r2SCAN meta-GGA run on BaGd2O4 (Pnma) finished: volume of the unit cell = 452.2 Å³, number of formula units Z = 4
vdW-DF3-opt2 run on β-InSe (P63/mmc, hexagonal) finished: volume of the unit cell (8 atoms) = 237.9 Å³
DFT (PBEsol) run on BaSiSe3 (C2/m, monoclinic) finished: volume of the unit cell = 553.9 Å³, number of formula units Z = 4, volume per atom = 27.69 Å³
DFT (PBEsol) run on Sc2Co3Pt (R-3m, rhombohedral) finished: volume of the unit cell (hexagonal axes, 18 atoms) = 252.9 Å³
DFT (PBE) run on fluorite-type AuGa2 finished: volume of the unit cell (12 atoms) = 237.8 Å³
r2SCAN meta-GGA run on LaTiNbO6 (P21/c, monoclinic) finished: volume of the unit cell = 454.0 Å³, number of formula units Z = 4, volume per atom = 12.61 Å³
PBE+D3(BJ) run on SrZrC2I2 (Cm, monoclinic) finished: volume of the unit cell (12 atoms) = 290.7 Å³
DFT-LDA run on NaYIn2Cl6 (R3) finished: volume of the unit cell (hexagonal axes) = 796.8 Å³, number of atoms in the cell = 30, volume per atom = 26.56 Å³
DFT (PBEsol) run on AuCu6 (R-3m, rhombohedral) finished: volume of the unit cell (hexagonal axes) = 259.9 Å³, number of atoms in the cell = 21
r2SCAN meta-GGA run on Ta2RuPt (I4/mmm, tetragonal) finished: volume of the unit cell = 127.4 Å³, number of atoms in the cell = 8, volume per atom = 15.92 Å³
r2SCAN meta-GGA run on Sr2InSn (Fm-3m, cubic) finished: volume of the unit cell = 531.4 Å³, number of atoms in the cell = 16
r2SCAN meta-GGA run on Zr2Si2TeSe (P4mm) finished: volume of the unit cell = 126.3 Å³, number of atoms in the cell = 6, volume per atom = 21.05 Å³
r²SCAN+rVV10 run on CdPbHg4Se2Te4 (C2) finished: volume of the unit cell (24 atoms) = 732.1 Å³
r2SCAN meta-GGA run on KIn2CSb (P4mm) finished: volume of the unit cell = 141.2 Å³, number of formula units Z = 1, volume per atom = 28.24 Å³
PET-OMat-S (machine-learned potential) run on HfZr2AlC (Cmc21) finished: volume of the unit cell (20 atoms) = 357.0 Å³
rigid-ion Morse (force field) run on ilmenite-type CaSnO3 finished: volume of the unit cell (hexagonal axes, Z = 6) = 401.2 Å³